First-principles data

Q: What does SevenNet-l3i5 (machine-learned potential) give for delta-WN [P-6m2]?
A: The unit cell volume is 20.79 Å³ and the number of atoms in the cell is 2.